Simulation summary

Q: What does MPB, on r2SCAN with the gap of HSE06 give for Pb4Zr3TiO12 (I4mm)?
A: The shortest wavelength at which a waveguide's dispersion is anomalous is 627 nm.

Q: What does MPB, on r2SCAN+rVV10 with the gap of HSE06 give for BeInAlSiAs4 (I-4) (remark: the shortest wavelength that was tried)?
A: The shortest wavelength at which a waveguide's dispersion is anomalous is 799 nm.